{"compound": "beta-stannous sulfide", "space_group": "#63", "method": "r2SCAN+rVV10", "net magnetic moment [μB/formula unit]": 0.00}
{"compound": "zirconium tin carbide MAX phase", "method": "DFT (r2SCAN)", "net magnetic moment [μB/formula unit]": 0.00}